DFT results

DFT-HSE06 run on AlGa2In2As5 (R3m, rhombohedral), lattice fixed to that of In2Ga2AlP5 finished: calculated E_g = 1.31 eV
DFT-r2SCAN run on Co2Ti3Si3 (Cmcm, orthorhombic), uniaxial [010] strain of +2.4% finished: calculated E_g = 0.00 eV
DFT-HSE06 run on Ca9B2C4Cl8 (Cmcm, orthorhombic) finished: calculated E_g = 2.15 eV
r2SCANh run on Pb5P4O15 (R-3m, rhombohedral) finished: calculated E_g = 4.53 eV
r2SCAN+rVV10 run on Y5FrS8 (C2/m, monoclinic) finished: calculated E_g = 2.54 eV
DFT-PBEsol run on TiHf2Zr3Ge2P (Ama2, orthorhombic) finished: calculated E_g = 0.00 eV
DFT-r2SCAN run on MgCs2Cl4 (Pnma, orthorhombic) finished: calculated E_g = 5.81 eV
DFT-HSE06 run on ZnAg2SiTe4 (I-4, tetragonal) finished: calculated E_g = 1.56 eV